Computed values

We ran PET-OMAD-S (machine-learned potential) on InZnGaAl2 (space group I4mm) and found that its unit-cell volume is 189.7 Å³ and its number of atoms in the cell is 10.